{"formula": "rhombohedral magnesium germanium nitride", "sg": "No. 160", "xc": "PBEsol on HSE06 bands+SOC", "electron mobility at 300 K (mean over directions) [cm²/(V s)]": 888.3, "electron mobility at 300 K (in the basal plane) [cm²/(V s)]": 988.5, "electron mobility at 300 K (along c) [cm²/(V s)]": 687.8, "electron mobility at 300 K (in the strained plane, on average) [cm²/(V s)]": 988.5, "electron mobility at 300 K (normal to the strained plane) [cm²/(V s)]": 687.8}
{"formula": "indium(III) nitride", "xc": "PBEsol on HSE06 bands+SOC", "electron mobility at 300 K (mean over directions) [cm²/(V s)]": 4962, "electron mobility at 300 K (in the basal plane) [cm²/(V s)]": 5190, "electron mobility at 300 K (along c) [cm²/(V s)]": 4507, "electron mobility at 300 K (in the strained plane, on average) [cm²/(V s)]": 5190, "electron mobility at 300 K (normal to the strained plane) [cm²/(V s)]": 4507, "hole mobility at 300 K (mean over directions) [cm²/(V s)]": 51.09, "experiment": "electron mobility = 3200 cm²/(V s) (wurtzite), electron mobility = 3200 cm²/(V s) (wurtzite, 298 K, low doping), hole mobility = 30 cm²/(V s) (wurtzite, 300 K)"}